DFT results

Task: estimate the r2SCAN result for PtNi2CuCo4 (P4mm).
Answer: unit cell volume 92.75 Å³, number of atoms in the cell 8 and volume per atom 11.59 Å³

Task: estimate the LDA result for GaBPAs (P3m1).
Answer: unit cell volume (4 atoms) 65.72 Å³